Computed values

r2SCAN+rVV10 gives a-Al16.67P16.67O66.67 (remark: a learned potential made the glass) a mean Born charge (Al) of 2.83 e, a mean Born charge (O) of -1.58 e and a mean Born charge (P) of 3.48 e.
r2SCAN+rVV10 predicts that a-Sb47Se53 (remark: a learned potential made the glass) has a mean Born charge (Sb) of 2.59 e and a mean Born charge (Se) of -2.30 e.
r2SCAN+rVV10 gives amorphous 20.5La2O3-39.7ZrO2-16.4Al2O3-23.3HfO2 (mol%) (remark: a learned potential made the glass) a mean Born charge (Al) of 2.85 e, a mean Born charge (Hf) of 4.90 e, a mean Born charge (La) of 4.19 e, a mean Born charge (O) of -2.41 e and a mean Born charge (Zr) of 4.86 e.
r2SCAN+rVV10 predicts that amorphous 40.8Ta2O5-26.8SiO2-22.5TiO2-9.9HfO2 (mol%) (remark: a learned potential made the glass) has a mean Born charge (Hf) of 5.36 e, a mean Born charge (O) of -2.34 e, a mean Born charge (Si) of 3.93 e, a mean Born charge (Ta) of 6.00 e and a mean Born charge (Ti) of 4.93 e.
r2SCAN+rVV10 predicts that amorphous 55Ta2O5-45HfO2 (mol%) (remark: a learned potential made the glass) has a mean Born charge (Hf) of 5.28 e, a mean Born charge (O) of -2.49 e and a mean Born charge (Ta) of 6.11 e.
r2SCAN+rVV10 predicts that amorphous 82.4SiO2-17.6K2O (mol%) (remark: a learned potential made the glass; the cells have voids) has a mean Born charge (K) of 1.17 e, a mean Born charge (O) of -1.59 e and a mean Born charge (Si) of 3.03 e.
r2SCAN+rVV10 gives a-Si0.73Al0.27O0.541N0.883 (remark: a learned potential made the glass) a mean Born charge (Al) of 2.80 e, a mean Born charge (N) of -2.30 e, a mean Born charge (O) of -1.95 e and a mean Born charge (Si) of 3.20 e.
r2SCAN+rVV10 gives a-Sb32S68 (remark: a learned potential made the glass) a mean Born charge (S) of -1.61 e and a mean Born charge (Sb) of 3.42 e.
r2SCAN+rVV10 gives amorphous 43.9Bi2O3-44.6ZrO2-11.5BaO (mol%) (remark: a learned potential made the glass; the cells have voids) a mean Born charge (Ba) of 2.84 e, a mean Born charge (Bi) of 3.76 e, a mean Born charge (O) of -2.55 e and a mean Born charge (Zr) of 5.20 e.
r2SCAN+rVV10 predicts that amorphous Hf52Ba32Al16 oxide (remark: a learned potential made the glass) has a mean Born charge (Al) of 2.72 e, a mean Born charge (Ba) of 2.75 e, a mean Born charge (Hf) of 4.48 e and a mean Born charge (O) of -2.28 e.
r2SCAN+rVV10 gives amorphous 77.3TiO2-22.7La2O3 (mol%) (remark: a learned potential made the glass) a mean Born charge (La) of 4.41 e, a mean Born charge (O) of -2.53 e and a mean Born charge (Ti) of 4.70 e.
r2SCAN+rVV10 gives amorphous 52.9ZrO2-41.3TiO2-5.8La2O3 (mol%) (remark: a learned potential made the glass) a mean Born charge (La) of 4.45 e, a mean Born charge (O) of -2.59 e, a mean Born charge (Ti) of 4.88 e and a mean Born charge (Zr) of 5.28 e.
r2SCAN+rVV10 gives amorphous 45.6SiO2-22.2Al2O3-27.8TiO2-4.4P2O5 (mol%) (remark: a learned potential made the glass) a mean Born charge (Al) of 2.90 e, a mean Born charge (O) of -1.82 e, a mean Born charge (P) of 3.72 e, a mean Born charge (Si) of 3.38 e and a mean Born charge (Ti) of 4.06 e.
r2SCAN+rVV10 predicts that amorphous 59Ta2O5-28Al2O3-13Bi2O3 (mol%) (remark: a learned potential made the glass) has a mean Born charge (Al) of 3.17 e, a mean Born charge (Bi) of 4.23 e, a mean Born charge (O) of -2.32 e and a mean Born charge (Ta) of 5.78 e.